Within HSE06 + spin-orbit coupling, holes in Zn2SeS in P-4m2 is found to have a highest power factor over relaxation time (300 K) of 8.5 ×10¹⁰ W/(m K² s), a highest power factor over relaxation time (600 K) of 33 ×10¹⁰ W/(m K² s) and a highest power factor over relaxation time (900 K) of 66 ×10¹⁰ W/(m K² s).
Within HSE06 + spin-orbit coupling, holes in CsH2PO2 (cesium hypophosphite) in Pnma (remark: The holes are so heavy that they may hop rather than move in bands, which the calculation assumes) is found to have a highest power factor over relaxation time (300 K) of 11 ×10¹⁰ W/(m K² s).